r2SCAN+rVV10 run on La₄GaSeS₂ [P2/m, No. 10] finished: La 5d PDOS per atom integrated over occupied states = 2.0, occupied La 5d band center relative to the Fermi level = -2.75 eV, La 4f PDOS per atom integrated over occupied states = 0.2, occupied La 4f band center relative to the Fermi level = -2.26 eV, Ga 4s PDOS per atom integrated over occupied states = 1.2, occupied Ga 4s band center relative to the Fermi level = -5.54 eV
DFT (r2SCAN) run on Li2NpPuS4 [P2/m] finished: Np 6d PDOS per atom integrated over occupied states = 2.0, Np 5f PDOS per atom integrated over occupied states = 4.2, centroid of the occupied Np 5f PDOS (E_VBM = 0) = -0.85 eV, Pu 6d PDOS per atom integrated over occupied states = 2.1, Pu 5f PDOS per atom integrated over occupied states = 5.3, centroid of the occupied Pu 5f PDOS (E_VBM = 0) = -1.14 eV
DFT (r2SCAN) run on LaIr₁₂B₆ [R3̄m, No. 166] finished: La 5d PDOS per atom integrated over occupied states = 1.9, occupied La 5d band center relative to the Fermi level = -3.15 eV, La 4f PDOS per atom integrated over occupied states = 0.2, occupied La 4f band center relative to the Fermi level = -1.76 eV, Ir 5d PDOS per atom integrated over occupied states = 7.8, occupied Ir 5d band center relative to the Fermi level = -3.84 eV
DFT (r2SCAN) run on LaPdZn₃ [P6₃/mmc, No. 194] finished: La 5d PDOS per atom integrated over occupied states = 3.0, occupied La 5d band center relative to the Fermi level = -2.01 eV, La 4f PDOS per atom integrated over occupied states = 0.1, occupied La 4f band center relative to the Fermi level = -1.68 eV, Pd 4d PDOS per atom integrated over occupied states = 9.5, occupied Pd 4d band center relative to the Fermi level = -3.32 eV
r2SCAN+U run on KCuAlF6 [Pnma] finished: F 2p PDOS per atom integrated over occupied states = 5.7, centroid of the occupied F 2p PDOS (E_VBM = 0) = -2.82 eV
DFT (r2SCAN) run on Sc₆P₅S [C2/m, No. 12] finished: Sc 3d PDOS per atom integrated over occupied states = 1.8, occupied Sc 3d band center relative to the Fermi level = -3.23 eV, P 3p PDOS per atom integrated over occupied states = 4.1, occupied P 3p band center relative to the Fermi level = -3.10 eV, S 3p PDOS per atom integrated over occupied states = 4.8, occupied S 3p band center relative to the Fermi level = -4.78 eV
r2SCAN+rVV10 run on Ba2AsBr [R-3m] finished: Ba 5p PDOS per atom integrated over occupied states = 6.0, centroid of the occupied Ba 5p PDOS (E_VBM = 0) = -12.89 eV, As 4s PDOS per atom integrated over occupied states = 1.8, centroid of the occupied As 4s PDOS (E_VBM = 0) = -8.27 eV, As 4p PDOS per atom integrated over occupied states = 5.0, centroid of the occupied As 4p PDOS (E_VBM = 0) = -0.34 eV
r2SCAN+U run on TlGdCu₂F₈ [I422, No. 97] finished: Gd 4f PDOS per atom integrated over occupied states = 7.0, centroid of the occupied Gd 4f PDOS (E_VBM = 0) = -2.41 eV, Cu 3d PDOS per atom integrated over occupied states = 9.1, centroid of the occupied Cu 3d PDOS (E_VBM = 0) = -3.49 eV, F 2p PDOS per atom integrated over occupied states = 5.6, centroid of the occupied F 2p PDOS (E_VBM = 0) = -3.29 eV
r2SCAN+rVV10 run on Hg₂NpO₄ [P1̄, No. 2] finished: Hg 5d PDOS per atom integrated over occupied states = 9.9, centroid of the occupied Hg 5d PDOS (E_VBM = 0) = -5.91 eV, Np 6d PDOS per atom integrated over occupied states = 1.6, centroid of the occupied Np 6d PDOS (E_VBM = 0) = -4.08 eV, Np 5f PDOS per atom integrated over occupied states = 3.6, centroid of the occupied Np 5f PDOS (E_VBM = 0) = -1.91 eV
DFT (r2SCAN) run on Ni₇Al₁₂ [P1̄, No. 2] finished: Ni 3d PDOS per atom integrated over occupied states = 8.9, occupied Ni 3d band center relative to the Fermi level = -2.68 eV, Al 3p PDOS per atom integrated over occupied states = 2.3, occupied Al 3p band center relative to the Fermi level = -4.61 eV
DFT (r2SCAN) run on CoGaAlS4 [P4122] finished: Co 3d PDOS per atom integrated over occupied states = 7.4, centroid of the occupied Co 3d PDOS (E_VBM = 0) = -2.31 eV, Ga 4s PDOS per atom integrated over occupied states = 1.0, centroid of the occupied Ga 4s PDOS (E_VBM = 0) = -8.08 eV, Ga 4p PDOS per atom integrated over occupied states = 1.6, Al 3p PDOS per atom integrated over occupied states = 1.7
DFT (r2SCAN) run on Ni₂IrSi [Fmmm, No. 69] finished: Ni 3d PDOS per atom integrated over occupied states = 8.8, occupied Ni 3d band center relative to the Fermi level = -2.20 eV, Ir 5d PDOS per atom integrated over occupied states = 8.1, occupied Ir 5d band center relative to the Fermi level = -3.73 eV, Si 3p PDOS per atom integrated over occupied states = 2.9, occupied Si 3p band center relative to the Fermi level = -5.32 eV
r2SCAN+rVV10 run on C₁₅H₁₇N₃O₃ [P1̄, No. 2] finished: C 2p PDOS per atom integrated over occupied states = 2.7, centroid of the occupied C 2p PDOS (E_VBM = 0) = -4.91 eV, H 1s PDOS per atom integrated over occupied states = 0.7, centroid of the occupied H 1s PDOS (E_VBM = 0) = -5.24 eV, O 2p PDOS per atom integrated over occupied states = 4.3, centroid of the occupied O 2p PDOS (E_VBM = 0) = -3.97 eV
DFT (r2SCAN) run on Ba2ZnSn3 [Pmm2] finished: Ba 5p PDOS per atom integrated over occupied states = 6.0, occupied Ba 5p band center relative to the Fermi level = -14.13 eV, Zn 3d PDOS per atom integrated over occupied states = 10, occupied Zn 3d band center relative to the Fermi level = -7.83 eV, Sn 5s PDOS per atom integrated over occupied states = 1.6, occupied Sn 5s band center relative to the Fermi level = -7.72 eV
r2SCAN+rVV10 run on CsUSe₂ [R3̄m, No. 166] finished: Cs 5p PDOS per atom integrated over occupied states = 6.0, occupied Cs 5p band center relative to the Fermi level = -10.26 eV, U 6d PDOS per atom integrated over occupied states = 2.0, U 5f PDOS per atom integrated over occupied states = 3.1, occupied U 5f band center relative to the Fermi level = -0.66 eV, Se 4p PDOS per atom integrated over occupied states = 4.7
DFT (r2SCAN) run on Y₃AuIn₃ [C2/m, No. 12] finished: Y 4d PDOS per atom integrated over occupied states = 1.9, occupied Y 4d band center relative to the Fermi level = -1.84 eV, Au 5d PDOS per atom integrated over occupied states = 9.5, occupied Au 5d band center relative to the Fermi level = -5.01 eV, In 5s PDOS per atom integrated over occupied states = 1.2, occupied In 5s band center relative to the Fermi level = -5.80 eV
r2SCAN+U run on Na₆CuF₈ [I4/mmm, No. 139] finished: Cu 3d PDOS per atom integrated over occupied states = 9.1, centroid of the occupied Cu 3d PDOS (E_VBM = 0) = -3.19 eV, F 2p PDOS per atom integrated over occupied states = 5.8, centroid of the occupied F 2p PDOS (E_VBM = 0) = -2.70 eV
r2SCAN+rVV10 run on CsSnI₄ [Cmcm, No. 63] finished: Cs 5p PDOS per atom integrated over occupied states = 6.0, occupied Cs 5p band center relative to the Fermi level = -8.26 eV, Sn 5s PDOS per atom integrated over occupied states = 1.6, occupied Sn 5s band center relative to the Fermi level = -6.96 eV, Sn 5p PDOS per atom integrated over occupied states = 2.0, I 5p PDOS per atom integrated over occupied states = 5.3
DFT (r2SCAN) run on Hf₆NiSb₂ [P6̄2m, No. 189] finished: Sb 5p PDOS per atom integrated over occupied states = 3.6, occupied Sb 5p band center relative to the Fermi level = -3.97 eV
DFT (r2SCAN) run on Ti₃IrGa₂ [C2/c, No. 15] finished: Ti 3d PDOS per atom integrated over occupied states = 2.9, occupied Ti 3d band center relative to the Fermi level = -1.99 eV, Ir 5d PDOS per atom integrated over occupied states = 7.9, occupied Ir 5d band center relative to the Fermi level = -3.59 eV, Ga 4s PDOS per atom integrated over occupied states = 1.2, occupied Ga 4s band center relative to the Fermi level = -7.12 eV
r2SCAN+U run on LaY₃Mo₄O₁₄ [P1̄, No. 2] finished: Mo 4d PDOS per atom integrated over occupied states = 3.7, centroid of the occupied Mo 4d PDOS (E_VBM = 0) = -3.99 eV, O 2p PDOS per atom integrated over occupied states = 4.9, centroid of the occupied O 2p PDOS (E_VBM = 0) = -4.05 eV
DFT (r2SCAN) run on La₂AgAuSi₂ [P6̄m2, No. 187] finished: La 5d PDOS per atom integrated over occupied states = 2.0, occupied La 5d band center relative to the Fermi level = -2.70 eV, La 4f PDOS per atom integrated over occupied states = 0.2, occupied La 4f band center relative to the Fermi level = -1.92 eV, Ag 4d PDOS per atom integrated over occupied states = 9.7, occupied Ag 4d band center relative to the Fermi level = -5.59 eV
DFT (r2SCAN) run on LaRu₂GaC [Cmcm, No. 63] finished: La 5d PDOS per atom integrated over occupied states = 2.0, La 4f PDOS per atom integrated over occupied states = 0.2, occupied La 4f band center relative to the Fermi level = -2.08 eV, Ru 4d PDOS per atom integrated over occupied states = 7.2, occupied Ru 4d band center relative to the Fermi level = -2.59 eV, Ga 4s PDOS per atom integrated over occupied states = 1.1
DFT (r2SCAN) run on Zr₅Ru₆Sn [Immm, No. 71] finished: Zr 4d PDOS per atom integrated over occupied states = 2.9, occupied Zr 4d band center relative to the Fermi level = -3.06 eV, Ru 4d PDOS per atom integrated over occupied states = 7.4, occupied Ru 4d band center relative to the Fermi level = -2.79 eV, Sn 5s PDOS per atom integrated over occupied states = 1.3, occupied Sn 5s band center relative to the Fermi level = -8.88 eV
r2SCAN+rVV10 run on TlSrCl₃ [Cmcm, No. 63] finished: Tl 6s PDOS per atom integrated over occupied states = 2.0, centroid of the occupied Tl 6s PDOS (E_VBM = 0) = -2.76 eV, Tl 6p PDOS per atom integrated over occupied states = 0.8, Cl 3p PDOS per atom integrated over occupied states = 5.7, centroid of the occupied Cl 3p PDOS (E_VBM = 0) = -1.54 eV
r2SCAN+rVV10 run on C₆H₃N₅O₆ [Pca2₁, No. 29] finished: N 2p PDOS per atom integrated over occupied states = 2.3, centroid of the occupied N 2p PDOS (E_VBM = 0) = -7.85 eV
r2SCAN+U run on Ba₂Cu₂IrO₆ [C2/m, No. 12] finished: Ba 5p PDOS per atom integrated over occupied states = 5.9, centroid of the occupied Ba 5p PDOS (E_VBM = 0) = -12.17 eV, Cu 3d PDOS per atom integrated over occupied states = 9.6, centroid of the occupied Cu 3d PDOS (E_VBM = 0) = -2.68 eV, Ir 5d PDOS per atom integrated over occupied states = 6.2, centroid of the occupied Ir 5d PDOS (E_VBM = 0) = -4.90 eV
DFT (r2SCAN) run on NbRh₃Zn₂ [P4/mmm, No. 123] finished: Nb 4d PDOS per atom integrated over occupied states = 4.0, occupied Nb 4d band center relative to the Fermi level = -3.75 eV, Rh 4d PDOS per atom integrated over occupied states = 8.5, occupied Rh 4d band center relative to the Fermi level = -2.91 eV, Zn 3d PDOS per atom integrated over occupied states = 10, occupied Zn 3d band center relative to the Fermi level = -7.25 eV
DFT (r2SCAN) run on RhPt₃Sb₄ [P2/m, No. 10] finished: Rh 4d PDOS per atom integrated over occupied states = 8.5, occupied Rh 4d band center relative to the Fermi level = -2.79 eV, Pt 5d PDOS per atom integrated over occupied states = 9.0, occupied Pt 5d band center relative to the Fermi level = -3.99 eV, Sb 5s PDOS per atom integrated over occupied states = 1.7, occupied Sb 5s band center relative to the Fermi level = -10.00 eV
DFT (r2SCAN) run on Sr₂RhPd₄Sn₃ [P4̄m2, No. 115] finished: Rh 4d PDOS per atom integrated over occupied states = 8.5, occupied Rh 4d band center relative to the Fermi level = -1.60 eV, Pd 4d PDOS per atom integrated over occupied states = 9.4, occupied Pd 4d band center relative to the Fermi level = -3.24 eV, Sn 5s PDOS per atom integrated over occupied states = 1.5, occupied Sn 5s band center relative to the Fermi level = -7.68 eV
r2SCAN+U run on Tl₂NpBr₂Cl₄ [C2/m, No. 12] finished: Tl 6s PDOS per atom integrated over occupied states = 2.0, centroid of the occupied Tl 6s PDOS (E_VBM = 0) = -3.19 eV, Tl 6p PDOS per atom integrated over occupied states = 0.6, Np 6d PDOS per atom integrated over occupied states = 2.2, Np 5f PDOS per atom integrated over occupied states = 3.8, centroid of the occupied Np 5f PDOS (E_VBM = 0) = -0.92 eV
r2SCAN+U run on MnPaNpO₆ [P2₁/c, No. 14] finished: Np 6d PDOS per atom integrated over occupied states = 1.5, centroid of the occupied Np 6d PDOS (E_VBM = 0) = -3.99 eV, Np 5f PDOS per atom integrated over occupied states = 3.5, centroid of the occupied Np 5f PDOS (E_VBM = 0) = -1.55 eV, O 2p PDOS per atom integrated over occupied states = 4.7, centroid of the occupied O 2p PDOS (E_VBM = 0) = -2.96 eV